First-principles data

[r2SCAN+U] Fe5O15Sr6 (space group P1, triclinic): elastic modulus c24 = 5.8 GPa, elastic modulus c25 = 14.5 GPa, elastic modulus c26 = 6.7 GPa, elastic modulus c34 = 7.3 GPa, elastic modulus c35 = 9.5 GPa, elastic modulus c36 = 12.5 GPa
[r2SCAN] AlAu5 (space group C2/m, monoclinic): elastic modulus c44 = 51.0 GPa, elastic modulus c55 = 13.8 GPa, elastic modulus c66 = 30.9 GPa, elastic modulus c15 = 0.4 GPa, elastic modulus c25 = 11.9 GPa, elastic modulus c35 = 20.0 GPa
[r2SCAN] PdZr3 (space group Cmcm, orthorhombic): elastic modulus c11 = 157 GPa, elastic modulus c12 = 71.3 GPa, elastic modulus c13 = 92.4 GPa, elastic modulus c22 = 132 GPa, elastic modulus c23 = 105 GPa, elastic modulus c33 = 160 GPa
[r2SCAN+rVV10] As2RbS4 (space group P-1, triclinic): elastic modulus c45 = 4.1 GPa, elastic modulus c46 = 0.1 GPa, elastic modulus c56 = 4.9 GPa
[r2SCAN] Co3Fe4 (space group C2/m, monoclinic): elastic modulus c44 = 147 GPa, elastic modulus c55 = 120 GPa, elastic modulus c66 = 141 GPa, elastic modulus c15 = 36.9 GPa, elastic modulus c25 = 1.6 GPa, elastic modulus c35 = -34.8 GPa
[r2SCAN+rVV10] ordered Hf0.75Ti0.25Se2 (space group R-3m, rhombohedral): elastic modulus c11 = 122 GPa, elastic modulus c12 = 25.6 GPa, elastic modulus c13 = 9.2 GPa, elastic modulus c33 = 34.9 GPa, elastic modulus c44 = 4.6 GPa, elastic modulus c14 = 1.0 GPa
[r2SCAN+rVV10] C4H7N2O3PZn (space group P212121, orthorhombic): elastic modulus c11 = 30.4 GPa, elastic modulus c12 = 19.6 GPa, elastic modulus c13 = 14.1 GPa, elastic modulus c22 = 52.5 GPa, elastic modulus c23 = 11.4 GPa, elastic modulus c33 = 22.8 GPa
[r2SCAN] CuGeTi (space group Pnma, orthorhombic): elastic modulus c44 = 89.0 GPa, elastic modulus c55 = 53.4 GPa, elastic modulus c66 = 82.3 GPa